## SnVO4 (space group Cmmm)
Boltzmann equation in r2SCAN+U results
remark: without scattering by spins
ratio of the best direction's lattice thermal conductivity to the worst's at 300 K by the Boltzmann equation in r2SCAN+U: 1.72
lattice thermal conductivity in its worst direction at 300 K by the Boltzmann equation in r2SCAN+U: 16.48 W/(m K)
mean lattice thermal conductivity at 300 K by the Boltzmann equation in r2SCAN+U: 22.42 W/(m K)
mean lattice thermal conductivity in r2SCAN+U at 300 K in grains of 20 nm: 9.22 W/(m K)